First-principles data

S on O's site next to interstitial H in monoclinic HfO2 (P21/c) was studied in HSE06 (remark: a level of S_O–H_i may be missing), where its total magnetic moment in charge state +3 equals 0 μB, its total magnetic moment in charge state +1 equals 0 μB and its total magnetic moment in charge state -1 equals 0 μB.
A C–Ga defect pair (C_O–Ga_Zr) in monoclinic zirconia was studied in HSE06, where its total magnetic moment in charge state +3 equals 0 μB, its total magnetic moment in charge state +2 equals 1 μB, its total magnetic moment in charge state +1 equals 0 μB and its total magnetic moment in charge state -3 equals 0 μB.
A Pt–Sb defect pair (Pt_Si–Sb_Si) in silicon-I was studied in HSE06 (remark: another spin is within 0.1 eV), where its total magnetic moment in charge state -1 equals 0 μB.
Be on In's site next to a vacancy of In in zinc-blende InP (F-43m) was studied in HSE06 (remark: Be_In–v_In can rearrange into a lower defect), where its total magnetic moment in charge state -3 equals 1 μB.